formula  symmetry  case  theory  remark  result
RbAg3Se2  C2/m  -  r²SCAN  -  electrons per atom (filled shells, Rb 4p) 6.0; band centre from the valence band top (filled shells, Rb 4p) -11.35 eV; electrons per atom (filled shells, Ag 4d) 9.8; band centre from the valence band top (filled shells, Ag 4d) -3.98 eV; electrons per atom (filled shells, Se 4p) 5.0; band centre from the valence band top (filled shells, Se 4p) -2.53 eV
Ac2MgCrO6  P21/c  -  r2SCAN+SOC  -  spin magnetisation 0.19 T
InS  Pnnm  electrons  r2SCAN+SOC  -  highest power factor over relaxation time (900 K) 46 ×10¹⁰ W/(m K² s)
Ca3Al2Si2  Immm  (0 1 1) facet, outermost layer Ca, subsurface Si  r²SCAN  -  work function 2.69 eV
Th3P2Te  P63/mmc  -  r2SCAN, for its lowest face  -  surface energy 1.02 J/m²; work function 4.45 eV
C8H7BrO2  P-1  -  r2SCAN+D4  doubtful  mean electron effective mass 6.35 electron masses
AgCuNi2F8  Cmmm  -  r2SCAN+U  -  formation energy -1.91 eV per atom
Na2AlI3  Immm  -  PET-MAD-S 1.6 (machine-learned potential)  -  shear modulus (Hill average) 8.14 GPa; Young's modulus (Hill average) 21.28 GPa; Poisson's ratio (Hill average) 0.307; longitudinal speed of sound in a polycrystal 2.825 km/s; transverse speed of sound in a polycrystal 1.491 km/s; elastic Debye temperature 152.8 K